DFT results

crystal & symmetry & theory & result \\
\hline
V₂OF₅ & P1 & r2SCAN+U & TC 35 K; mean-field transition temperature TMF 217 K; Weiss temperature θW 173 K; spin-wave bandwidth 169 meV \\
BiCoY₄ & C2/c & r2SCAN & TC 290 K; mean-field transition temperature TMF 432 K; Weiss temperature θW 432 K; spin-wave bandwidth 255 meV \\
RuZnBa₂O₆ & Fm3̄m & r2SCAN & TC 121 K; mean-field transition temperature TMF 160 K; Weiss temperature θW 160 K; spin-wave bandwidth 60 meV \\
RhIn₃Na₃O₈ & R3̄m & r2SCAN & TC 7.5 K; mean-field transition temperature TMF 9.5 K; Weiss temperature θW 9.5 K; spin-wave bandwidth 6.7 meV; spin stiffness D 34 meV Å²; exchange stiffness constant 0.07 pJ/m \\
AgVS₂O₈ & R3̄ & r2SCAN+U & TC 2.0 K; mean-field transition temperature TMF 3.7 K; Weiss temperature θW 3.7 K; spin-wave bandwidth 1.4 meV; spin stiffness D 1.6 meV Å²; exchange stiffness constant 0.01 pJ/m \\
Sn₂MnO₆ & P4₂/mnm & r2SCAN+U & TC 20 K; mean-field transition temperature TMF 29 K; Weiss temperature θW 29 K; spin-wave bandwidth 12 meV; spin stiffness D 14 meV Å²; exchange stiffness constant 0.17 pJ/m \\
Mo₂Mg₄O₉ & C2/c & r2SCAN+U & TC 18 K; mean-field transition temperature TMF 36 K; Weiss temperature θW 36 K; spin-wave bandwidth 34 meV; spin stiffness D 36 meV Å²; exchange stiffness constant 0.18 pJ/m \\
Ni₂Ba₂KF₉ & R3m & r2SCAN+U & TC 36 K; mean-field transition temperature TMF 102 K; Weiss temperature θW -108 K; spin-wave bandwidth 26 meV \\